Computed values

When TiCrN [P4/nmm] is calculated with rMS-RPBEl, the unit cell volume (Z = 2) is 62.16 Å³ and the volume per atom is 10.36 Å³.
When tetragonal Bi1 Ga4 P2 Sb1 [No. 115] is calculated with MS0, the cell volume V is 198.8 Å³ and the number of atoms in the cell is 8.
When orthorhombic As1 Hf2 Zr1 [No. 63] is calculated with r2SCAN meta-GGA, the unit cell volume (Z = 4) is 325.6 Å³.
When monoclinic Ge1 O6 Si2 [No. 5] is calculated with RPBE, the unit cell volume is 243.9 Å³ and the number of atoms in the cell is 18.
We ran r2SCAN meta-GGA on tetragonal Hf1 Sb1 Zr1 [No. 129] and found that its unit-cell volume is 133.8 Å³ and its number of atoms in the cell is 6.
We ran r2SCAN meta-GGA on monoclinic B3 F1 O5 Sr1 [No. 4] and found that its unit-cell volume (40 atoms) is 359.6 Å³ and its volume per atom is 8.990 Å³.
When cubic Ag2 Cd1 Sn1 [No. 216] is calculated with DFT (PBEsol), the volume of the unit cell is 316.4 Å³, the number of atoms in the cell is 16 and the volume per atom is 19.78 Å³.
We ran MACE-MPA-0 (machine-learned potential) on MgEr2 [I4/mmm] and found that its volume of the conventional unit cell is 168.4 Å³ and its number of formula units Z is 2.
When tetragonal Mn3 Pb1 [No. 99] is calculated with DFT (PBEsol), the conventional cell volume (Z = 1) is 58.96 Å³.
When tetragonal Ga2 N3 P1 Sc2 [No. 139] is calculated with MACE-MPA-0 (machine-learned potential), the volume of the conventional unit cell (16 atoms) is 203.1 Å³.
We ran r2SCAN+rVV10 on tetragonal Al1 Cu1 Hg2 S4 [No. 82] and found that its unit-cell volume is 344.3 Å³ and its number of atoms in the cell is 16.
We ran r2SCAN meta-GGA on orthorhombic N5 Ta1 Ti3 [No. 65] and found that its volume of the conventional unit cell (Z = 4) is 377.6 Å³.
When monoclinic Ag3 Fe3 Se4 [No. 8] is calculated with DFT (PBEsol), the volume of the unit cell (Z = 2) is 383.5 Å³ and the volume per atom is 19.18 Å³.
When tetragonal Fe1 O6 Sb1 Sr2 [No. 87] is calculated with r2SCAN+U, the volume of the unit cell is 249.4 Å³ and the number of formula units Z is 2.
We ran PBE+D3(BJ) on orthorhombic Mo1 Se1 Te1 [No. 62] and found that its volume of the conventional unit cell is 262.2 Å³ and its number of atoms in the cell is 12.
When β-Nb2N [P-31m] is calculated with r2SCAN meta-GGA, the conventional cell volume is 121.2 Å³, the number of formula units Z is 3 and the volume per atom is 13.47 Å³.